First-principles data

Formula & Space group & Theory & Remark & Result \\
\hline
monoclinic V(C4O4)F·2H2O & P2_1/c & r2SCAN+U+rVV10 & - & volume of the unit cell (32 atoms) 318.1 Å³ \\
trigonal Mg4Hg2S3Se3 & P3m1 & r2SCAN & - & cell volume V 306.3 Å³; number of formula units Z 1; volume per atom 25.53 Å³ \\
monoclinic scandium niobate (ScNbO4) & C2/m & PET-OMat-S+D3(BJ) (machine-learned potential) & - & unit-cell volume 335.7 Å³; number of formula units Z 4 \\
orthorhombic intermetallic MoAgPt & Cmmm & EAM (force field) & doubtful: it relaxed to a cell whose proportions differ from the given one's by over 8% & conventional cell volume 192.2 Å³; number of atoms in the cell 12; volume per atom 16.02 Å³ \\
orthorhombic cesium silver niobium selenide (Cs2AgNbSe4) & Fddd & r2SCAN+rVV10 & - & unit cell volume (64 atoms) 2186 Å³ \\
monoclinic intermetallic Mg3Pd2Zn4 & C2/m & r2SCAN & - & unit cell volume 291.4 Å³; number of formula units Z 2 \\
monoclinic silver gallium aluminum oxide (Ag2GaAlO4) & C2/m & rSCAN & - & cell volume 173.9 Å³; number of formula units Z 2 \\
rhombohedral bismuth indate (BiInO3) & R3c & r2SCAN & - & cell volume (hexagonal axes, Z = 6) 435.2 Å³ \\
LuAgOSe & P4/nmm & r2SCAN & - & cell volume V 142.1 Å³; number of atoms in the cell 8; volume per atom 17.77 Å³ \\
cubic SrRbCl3 & - & r2SCAN+rVV10 & - & cell volume 176.1 Å³; number of formula units Z 1 \\
hexagonal titanium ruthenium germanide (TiRuGe) & P6_3/mmc & PBEsol & - & cell volume V (6 atoms) 85.31 Å³ \\
hexagonal zirconium titanium telluride (Zr6TiTe2) & P-62m & PBE & - & unit-cell volume 199.6 Å³; number of formula units Z 1 \\
tetragonal magnesium copper aluminum hydride (MgCuAlH6) & P4_2nm & r2SCAN & - & conventional cell volume (Z = 2) 154.1 Å³; volume per atom 8.560 Å³ \\
trigonal AlB2P2As & P3m1 & PBEsol & - & cell volume 86.99 Å³; number of formula units Z 1 \\
NiCuAl4 & P4/mmm & PBE & - & volume of the unit cell 94.75 Å³; number of formula units Z 1 \\
CsInTe2 & C2/c & r2SCAN & - & conventional cell volume (16 atoms) 728.3 Å³ \\